Simulation summary

HSE06 gives ZnRuLi2C6N6 (#225) a cell volume (Z = 4) of 1187 Å³.
r2SCAN+rVV10 gives Ti3MnS8 (#166) a cell volume (hexagonal axes, 36 atoms) of 703.4 Å³.
PBEsol predicts that Ru2Ir (#71) has a cell volume (Z = 2) of 81.46 Å³ and a volume per atom of 13.58 Å³.
r2SCAN+D4 gives Lu2SbO3Br3 (#12) a cell volume of 718.9 Å³ and a number of atoms in the cell of 36.
r²SCAN gives V2InLuO8 (#82) a cell volume of 267.1 Å³ and a number of atoms in the cell of 24.
r²SCAN gives Ru2Mo (#227) a cell volume of 354.0 Å³ and a number of formula units Z of 8.
GFN1-xTB (tight binding) gives B5N3As2 (Cm) a cell volume of 172.4 Å³, a number of formula units Z of 2 and a volume per atom of 8.618 Å³.
PBEsol gives HgZnS2 (P3m1) a cell volume of 177.1 Å³, a number of formula units Z of 2 and a volume per atom of 22.14 Å³.
r²SCAN gives Cd2ZnNi2Pd (#107) a cell volume (24 atoms) of 346.3 Å³.
PET-OMAD-S (machine-learned potential) predicts that In3PAs2 (#44) has a cell volume of 327.0 Å³ and a number of atoms in the cell of 12.
r²SCAN predicts that Rh3Se2 (#15) has a cell volume (20 atoms) of 322.0 Å³.
PET-OMat-S (machine-learned potential) gives GaY3Se2 (#71) a cell volume of 296.3 Å³ and a number of formula units Z of 2.